Computed values

r2SCAN+D3(BJ)-ATM predicts that orthorhombic Bi1 I1 Zn1 (Cmcm) (+0.8% [001] uniaxial strain) has a V/N of 36.1 A^3/atom. hybrid DFT (HSE06) predicts that La on Ba's site in Ba2HfSe2S2 (I4/mmm) has an ε(+1/0) − Ev of 1.41 eV and an Ec − ε(+1/0) of 0.00 eV. PET-OMat-S (machine-learned potential) gives orthorhombic Ag1 Ge1 Pd2 Si2 Y3 (Amm2) a V/N of 19.5 A^3/atom. r2SCAN+rVV10 predicts that orthorhombic Ge1 O6 Si2 (Pnma) has a ΔEf of -2.55 eV/atom. DFT-PBEsol predicts that monoclinic Co1 Ir1 Rh2 Ti2 (P2/c) has an electronic density of states near the Fermi level (within about 0.4 eV) of 0.826 states/eV per atom and a mixing energy relative to TiIrRh and TiCoRh in the P2/c structure of -10.79 meV/atom. G0W0@r2SCAN predicts that orthorhombic Ga3 Li1 Mg3 (Cmcm) has a τe at 2 eV (G₀W₀) of 8.0 fs, a G₀W₀ IMFP for 2 eV electrons of 6.0 nm, a G₀W₀ IMFP for 5 eV electrons of 1.7 nm, a G0W0 hole lifetime at 2 eV of 5.5 fs and a G0W0 hole inelastic mean free path at 2 eV of 3.6 nm. r2SCAN+rVV10 gives the 121Sb Mössbauer spectrum of CuSb2F12 (P-1) a δ(Sb) relative to InSb of 9.69 mm/s, a Sb quadrupole interaction eQV_zz of -2.45 mm/s, a zz component of the Sb electric-field-gradient tensor in its principal axis system of 5.59 ×10²¹ V/m² and a Sb-site field-gradient asymmetry parameter of 0.27. DFT (r2SCAN) gives La6NiGe2 (P-62m) an imaginary part of the interband dielectric function at 0.5 eV of 62, an imaginary part of the interband dielectric function at 0.75 eV of 55, an imaginary part of the interband dielectric function at 1 eV of 50, an imaginary part of the interband dielectric function at 1.25 eV of 36, an imaginary part of the interband dielectric function at 1.5 eV of 26 and an imaginary part of the interband dielectric function at 2 eV of 19. DFT (r2SCAN) predicts that orthorhombic potassium tetrafluorocuprate(II) (Cmce) has a net magnetic moment μ of 0.14 Bohr magnetons per atom. DFT (r2SCAN) predicts that Mg2SnGeP4 (I-4) has a largest component of the Pockels tensor of 3.43 pm/V, a maximum electro-optic figure of merit n³r of 81.5 pm/V and a maximum electro-optic figure of merit n³r/ε (ε along the field) of 7.65 pm/V. DFT (r2SCAN) gives monoclinic Ag2 Au6 Ge1 Sb1 (C2) a computed E_gap of 0.00 eV. r2SCAN+rVV10 predicts that triclinic C14H9Cl3N2 (P-1) has a ΔEf of -0.04 eV/atom. r2SCAN+rVV10 predicts that orthorhombic Eu1 Mn1 Se3 Sr1 (Cmcm) has a 5d orbital population per Eu atom (occupied states) of 1.6, a 4f orbital population per Eu atom (occupied states) of 6.9, a Eu 4f-band center vs. VBM (occupied states) of -0.09 eV, a 3d orbital population per Mn atom (occupied states) of 5.4, a Mn 3d-band center vs. VBM (occupied states) of -4.08 eV and a 4p orbital population per Se atom (occupied states) of 4.9. DFT (r2SCAN) predicts that orthorhombic Au5 In1 Sr12 (Immm) has a Bader partial charge averaged over Sr sites of 1.01 e, a Bader partial charge averaged over Au sites of -1.89 e and a Bader partial charge averaged over In sites of -2.75 e. DFT (r2SCAN) gives orthorhombic Rh5 W1 (Amm2) an imaginary part of the interband dielectric function at 0.5 eV of 146, an imaginary part of the interband dielectric function at 0.75 eV of 83, an imaginary part of the interband dielectric function at 1 eV of 64, an imaginary part of the interband dielectric function at 1.25 eV of 59, an imaginary part of the interband dielectric function at 1.5 eV of 51 and an imaginary part of the interband dielectric function at 2 eV of 42. DFT-PBEsol predicts that orthorhombic Ag3 Au1 La2 (Pmm2) (P = 2 GPa) has a softest optical mode frequency at q = 0 (negative if unstable) of 56.03 cm-1. DFT (r2SCAN) predicts that monoclinic Ac2 Cs1 I1 O8 (P2/m) has a distance to the convex hull of 13 meV/atom, a cohesive energy of 4.64 eV/atom, a mass density of 7.06 g/cc and a spin-orbit-corrected formation energy per atom of -1.987 eV/atom. r2SCAN+U gives orthorhombic Ba2 Mn1 O4 (Pnma) a V/N of 16.6 A^3/atom. DFT (r2SCAN) predicts that rhombohedral Au1 Ga1 S2 (R-3m) (temperature: 600 K) has a median speed of heat-carrying phonons along the highest-κ direction of 3.3 km/s and a median lifetime of phonons carrying heat along the best-conducting direction of 9.4 ps. DFT (r2SCAN) gives hexagonal Ca2 Pd6 Zn9 (P6/mmm) a lightness in the CIE L*a*b* color space of 84, an a* of 0.00, a CIELAB b* of 9 and a chroma C* of 9. DFT (r2SCAN) predicts that half-Heusler LiGaSi (remark: signs depend on the cell's orientation) has an EO coefficient r41 of -0.25 pm/V. r2SCAN+rVV10 gives a (10-10)-oriented surface of hexagonal P1 Te1 Y2 (P63/mmc) (outermost layer Te (out of Y2Te), subsurface 2 Y (out of Y2Te) and 2 P) a half the trace of the surface stress tensor (tensile positive) of 1.0 N/m. r2SCAN+rVV10 gives orthorhombic Pd3 Sn1 Te1 (Pmmn) a computed E_gap of 0.00 eV. DFT (r2SCAN) predicts that tetragonal Ba1 Ge1 Ru1 Zn2 (P4/mmm) has an imaginary part of the interband dielectric function at 3 eV of 14 and an imaginary part of the interband dielectric function at 5 eV of 7.9.